Computed values

| crystal | symmetry | theory | result |
|---|---|---|---|
| PdCa2Sb2 | #12 | r2SCAN+rVV10 | density of states at the Fermi energy 0.50 per eV per atom |
| ZrU2K3O9 | #156 | r2SCAN+U | 1D u_rms(K) at 298 K 0.111 Å; 1D u_rms(U) at 298 K 0.051 Å; 1D u_rms(Zr) at 298 K 0.057 Å; 1D u_rms(O) at 298 K 0.108 Å |
| NaSbS2 | R3m | r2SCAN meta-GGA | E_form -0.72 eV per atom |
| Pnma BaCO3(001) on P63/m Ba4Ta2O9(0001) | - | r2SCAN+rVV10 with HSE06 band edges | valence band offset of the film with respect to the substrate -0.93 eV; conduction band offset of the film with respect to the substrate -0.26 eV |